First-principles data

- C6H4CuN4O2 (space group P212121): r²SCAN+rVV10 conventional cell volume (68 atoms) 722.8 Å³
- LiBC₇ (space group Pnma, no. 62): DFT (r2SCAN) cell volume 333.4 Å³, number of atoms in the cell 36
- Ca₇Ge₃O₂ (space group Cmmm, no. 65): DFT (r2SCAN) volume of the unit cell 516.7 Å³, number of formula units Z 2, volume per atom 21.53 Å³
- Zr₂AuIn₂ (space group P4̄m2, no. 115): DFT (r2SCAN) volume of the unit cell (20 atoms) 454.8 Å³
- CsYZnSe₃ (space group Cmcm, no. 63): BLYP unit cell volume (24 atoms) 805.0 Å³
- TiNb₃Fe₄Al₁₆ (space group P4/mmm, no. 123): DFT (r2SCAN) unit cell volume 352.8 Å³, number of formula units Z 1, volume per atom 14.70 Å³
- Cs₂PdClBr₃ (space group Amm2, no. 38): DFT-LDA volume of the unit cell (Z = 2) 508.7 Å³
- CdFeTe₃O₈ (space group C2, no. 5): PBE+U volume of the unit cell 886.6 Å³, number of atoms in the cell 52
- Ag₂BaSnS₄ (space group C2/m, no. 12): DFT-LDA conventional cell volume (16 atoms) 338.2 Å³
- VMnRu2 (space group Fm-3m): DFT (r2SCAN) unit-cell volume 214.7 Å³, number of formula units Z 4
- α-BIBO (space group C2, no. 5): r²SCANh unit cell volume 225.8 Å³, number of formula units Z 2
- triiron silicide (space group I4/mmm, no. 139): MACE-MPA-0 (machine-learned potential) volume of the unit cell (8 atoms) 89.60 Å³, volume per atom 11.20 Å³
- Mg₆Zr₂NbPb₃ (space group C2/m, no. 12): MS-B86bl cell volume 520.4 Å³, number of atoms in the cell 24
- Mg₂Bi₂S₄BrCl (space group Cm, no. 8): hybrid DFT (HSE06) cell volume 472.8 Å³, number of formula units Z 2, volume per atom 23.64 Å³
- Rb2Se (space group Pnma): r²SCAN+rVV10 unit cell volume 452.6 Å³, number of atoms in the cell 12
- TiCo (space group R3̄m, no. 166): PET-OMat-S (machine-learned potential) cell volume (hexagonal axes) 81.34 Å³, number of atoms in the cell 6
- C₁₁H₁₀O₃N₂S (space group Cm, no. 8): r²SCAN+rVV10 unit cell volume (Z = 2) 513.0 Å³
- smithsonite (ZnCO3) (space group R-3c): MACE-MPA-0 (machine-learned potential) unit cell volume (hexagonal axes) 296.2 Å³, number of formula units Z 6
- RhMnSe₄ (space group P1̄, no. 2): rev-vdW-DF2 cell volume V 117.8 Å³, number of atoms in the cell 6, volume per atom 19.63 Å³
- Mo4SiC2P (space group P-6m2): AM05 unit cell volume (8 atoms) 99.11 Å³, volume per atom 12.39 Å³
- Ca4SnAs4 (space group P212121): DFT (r2SCAN) unit cell volume 936.0 Å³, number of atoms in the cell 36
- Mo6RhPd (space group Pm-3): optB88-vdW unit-cell volume (8 atoms) 124.3 Å³
- Ba₂CaSr₃F₆ (space group C2/m, no. 12): hybrid DFT (HSE06) cell volume 635.8 Å³, number of formula units Z 2, volume per atom 26.49 Å³
- CoCuAg₂ (space group P4/mmm, no. 123): EAM (force field) volume of the unit cell (Z = 1) 58.32 Å³